DFT results

HSE06+D3(BJ) gives SiSe2F5 (C2/m) (under +1.5% shear between [100] and [010]) a lowest optical phonon at the zone centre (negative if imaginary) of 42.61 cm⁻¹.
DFT-r2SCAN predicts that Hf3Rh4Ag (R-3m) has a nearest neighbours (Hf–Rh) of 2.63 Å and a nearest neighbours (Rh–Ag) of 2.84 Å.